{"compound": "Heusler Pd2TiSn", "method": "r²SCAN+rVV10, corrected for spin-orbit coupling", "enthalpy of formation [eV/atom]": -0.63}
{"compound": "Au2In2Se3S", "space_group": "C2", "method": "r²SCAN+rVV10 and r²SCAN", "Fröhlich coupling constant α for electrons": 1.11, "stabilisation energy of the electron polaron [meV]": 19, "average LO phonon energy [meV]": 16}
{"compound": "Ba2Ir2InSn3", "space_group": "Cm, monoclinic", "method": "r2SCAN", "C44 [GPa]": 56.6, "C55 [GPa]": 26.5, "C66 [GPa]": 20.9, "C15 [GPa]": -0.2, "C25 [GPa]": 1.7, "C35 [GPa]": 0.3}
{"compound": "V4CrFe", "space_group": "P4/mmm, tetragonal", "method": "r2SCAN", "mean ε2 over 800–2500 nm (interband only, no Drude term)": 49}
{"compound": "La2ZnPdO6", "space_group": "P21/c, monoclinic", "system": "N_O center, Wyckoff 4e, x = 0.26, y = 0.71, z = 0.04, equilibrated with the competing phases the compound would decompose into", "method": "r²SCAN with HSE06 band edges", "formation energy for EF in the middle of the band gap [eV]": 4.49}
{"compound": "LaPtSi2", "space_group": "Cmcm, orthorhombic", "method": "r2SCAN", "√⟨u²⟩ per Cartesian component for La at 298 K [Å]": 0.071, "√⟨u²⟩ per Cartesian component for Pt at 298 K [Å]": 0.067, "√⟨u²⟩ per Cartesian component for Si at 298 K [Å]": 0.079}
{"compound": "AgAu6Ga", "space_group": "P4/mmm, tetragonal", "method": "r2SCAN", "Ag 4d partial density of states at the Fermi level per eV per Ag atom": 0.036, "Au 5d partial density of states at the Fermi level per eV per Au atom": 0.12, "Ga 4s partial density of states at the Fermi level per eV per Ga atom": 0.17, "Ga 4p partial density of states at the Fermi level per eV per Ga atom": 0.49}
{"compound": "Ag(111) deposited on BN(0001) (layered boron nitride type)", "method": "r²SCAN+rVV10 with HSE06 band edges", "n-SBH [eV]": 3.00}